Simulation summary

RbPdAuCl4 in P21/c
functional: r²SCAN+rVV10
total magnetization per formula unit: 0.00 μB

L12 Ni₃Fe in Pm-3m
functional: DFT (PBE)
magnetic moment: 4.83 μB/formula unit

SnIn₂ZnSb₄ in P-42c
functional: r²SCAN+rVV10
total spin moment: 0.00 μB/formula unit

Co₃NiAs₄Te₄ in R3
functional: r2SCAN meta-GGA
net magnetic moment: 1.00 μB per formula unit

Sn₁₂CdSr₃O₁₆ in P3
functional: HSE06 hybrid DFT
magnetic moment: 0.00 μB per formula unit

HgNpS2 in P-3m1
functional: r²SCAN+rVV10
total spin moment: 3.0 μB/formula unit

AlFeGe in Pnma
functional: WC
remark: another spin order may be lower
total spin moment: 1.00 μB per formula unit

GaRhLi₂ in Fm-3m
functional: r2SCAN meta-GGA
magnetic moment: 0.00 μB/formula unit

Ni₄SiP in Pnma
functional: r2SCAN meta-GGA
total spin moment: 0.00 μB/formula unit

PtPd3Mn4 in I4/mmm
functional: DFT-LDA
total magnetic moment per formula unit: 0.00 μB

PdBrCl in P2₁/m
functional: r²SCAN+rVV10
magnetic moment: 0.00 μB/formula unit

Ni₇Nb in Fm-3m
functional: LDA+SOC
net magnetic moment: 0.00 μB/formula unit